r²SCAN predicts that monoclinic HfMo<sub>2</sub>TiN<sub>2</sub> (hafnium molybdenum titanium nitride) [Pm] has a cell volume V of 76.32 Å³ and a number of formula units Z of 1.
GGA-PBEsol predicts that orthorhombic La<sub>2</sub>Mn<sub>4</sub>RhB<sub>4</sub> (lanthanum manganese rhodium boride) [Fmmm] has a cell volume V of 568.0 Å³, a number of formula units Z of 4 and a volume per atom of 12.91 Å³.
RPBE predicts that monoclinic copper(II) fluoride [P2<sub>1</sub>/c] has a cell volume V of 85.08 Å³ and a number of formula units Z of 2.
r²SCAN gives tetragonal Li<sub>2</sub>TlI<sub>3</sub> (lithium thallium iodide) [P-4m2] a cell volume V (6 atoms) of 208.0 Å³.
PET-OMat-S (machine-learned potential) gives hexagonal LaCuSb (lanthanum copper antimonide) [P6<sub>3</sub>/mmc] a cell volume V (12 atoms) of 297.7 Å³.
r2SCAN+rVV10 gives triclinic C<sub>20</sub>H<sub>34</sub>N<sub>4</sub>O<sub>8</sub> [P-1] a cell volume V of 524.0 Å³, a number of formula units Z of 1 and a volume per atom of 7.940 Å³.
GGA-PBEsol predicts that orthorhombic aluminum tantalate [Cmmm] has a cell volume V (Z = 2) of 124.2 Å³ and a volume per atom of 10.35 Å³.
GGA-PBEsol gives monoclinic Hf<sub>2</sub>Fe<sub>3</sub>Ni<sub>4</sub> intermetallic [C2/m] a cell volume V of 222.3 Å³, a number of atoms in the cell of 18 and a volume per atom of 12.35 Å³.
SevenNet-l3i5 (machine-learned potential) gives tetragonal BaSrPb<sub>2</sub>O<sub>6</sub> (barium strontium lead oxide) [P4/mmm] a cell volume V of 161.7 Å³ and a number of formula units Z of 1.
r2SCAN+U predicts that FeO2 [I-42d] has a cell volume V of 176.3 Å³ and a number of atoms in the cell of 12.
HSE06 predicts that tetragonal TiGeTe [P4/nmm] has a cell volume V (Z = 2) of 114.2 Å³ and a volume per atom of 19.03 Å³.
GGA-PBEsol gives tetragonal Mn<sub>3</sub>Co<sub>3</sub>GaSi (manganese cobalt gallium silicide) [P4mm] a cell volume V (Z = 1) of 88.95 Å³.